First-principles data

1. Y4AuTeSe2 (P2/m, monoclinic): r²SCAN+rVV10 (remark: metallic, and in good metals electrons carry most of the heat) K/μ 2.06, speed of longitudinal sound waves 4.19 km s⁻¹, v_t 2.27 km s⁻¹, average sound speed v_avg 2.54 km s⁻¹, Debye temp. 256 K, minimum lattice contribution to the thermal conductivity 0.56 W/m·K
2. ZrSn2Se4 (Pbam): r²SCAN+rVV10 K/μ 1.81, speed of longitudinal sound waves 2.62 km s⁻¹, v_t 1.48 km s⁻¹, average sound speed v_avg 1.64 km s⁻¹, Debye temp. 160 K, minimum lattice contribution to the thermal conductivity 0.33 W/m·K
3. TmAl3C3 (P63/mmc): r2SCAN K/μ 1.14, speed of longitudinal sound waves 8.22 km s⁻¹, v_t 5.23 km s⁻¹, average sound speed v_avg 5.75 km s⁻¹, Debye temp. 744 K, minimum lattice contribution to the thermal conductivity 2.0 W/m·K
4. Hf2Pt2InSb (I-42d, tetragonal): r2SCAN K/μ 2.18, speed of longitudinal sound waves 4.33 km s⁻¹, v_t 2.31 km s⁻¹, average sound speed v_avg 2.58 km s⁻¹, Debye temp. 277 K, minimum lattice contribution to the thermal conductivity 0.65 W/m·K
5. Ru2NbGe (I4/mmm, tetragonal): r2SCAN (remark: metallic, and in good metals electrons carry most of the heat) K/μ 3.02, speed of longitudinal sound waves 5.89 km s⁻¹, v_t 2.82 km s⁻¹, average sound speed v_avg 3.18 km s⁻¹, Debye temp. 386 K, minimum lattice contribution to the thermal conductivity 1.1 W/m·K
6. ordered Rb0.5Na0.5Li3SiO4 (C2/m, monoclinic): r2SCAN K/μ 1.66, speed of longitudinal sound waves 6.66 km s⁻¹, v_t 3.85 km s⁻¹, average sound speed v_avg 4.27 km s⁻¹, Debye temp. 578 K, minimum lattice contribution to the thermal conductivity 1.7 W/m·K
7. W4Ir5Ga (P4/mmm, tetragonal): r2SCAN (remark: metallic, and in good metals electrons carry most of the heat) K/μ 1.85, speed of longitudinal sound waves 5.33 km s⁻¹, v_t 2.99 km s⁻¹, average sound speed v_avg 3.32 km s⁻¹, Debye temp. 404 K, minimum lattice contribution to the thermal conductivity 1.0 W/m·K
8. Cu(NH3)2CO3 (P2_1/c, monoclinic): r²SCAN+rVV10 K/μ 2.15, speed of longitudinal sound waves 4.44 km s⁻¹, v_t 2.38 km s⁻¹, average sound speed v_avg 2.66 km s⁻¹, Debye temp. 394 K, minimum lattice contribution to the thermal conductivity 1.3 W/m·K
9. Mn2FeCr3O8 (R-3m): r²SCAN+U K/μ 2.84, speed of longitudinal sound waves 7.41 km s⁻¹, v_t 3.62 km s⁻¹, average sound speed v_avg 4.07 km s⁻¹, Debye temp. 547 K, minimum lattice contribution to the thermal conductivity 1.7 W/m·K
10. CaMnFeSi2 (I-4m2): r2SCAN (remark: metallic, and in good metals electrons carry most of the heat) K/μ 1.35, speed of longitudinal sound waves 6.35 km s⁻¹, v_t 3.88 km s⁻¹, average sound speed v_avg 4.28 km s⁻¹, Debye temp. 502 K, minimum lattice contribution to the thermal conductivity 1.2 W/m·K
11. ThPdIn (P-62m, hexagonal): r2SCAN (remark: metallic, and in good metals electrons carry most of the heat) K/μ 2.67, speed of longitudinal sound waves 3.87 km s⁻¹, v_t 1.93 km s⁻¹, average sound speed v_avg 2.17 km s⁻¹, Debye temp. 226 K, minimum lattice contribution to the thermal conductivity 0.53 W/m·K
12. LaAg4In (F-43m): r2SCAN K/μ 2.45, speed of longitudinal sound waves 3.78 km s⁻¹, v_t 1.94 km s⁻¹, average sound speed v_avg 2.17 km s⁻¹, Debye temp. 234 K, minimum lattice contribution to the thermal conductivity 0.56 W/m·K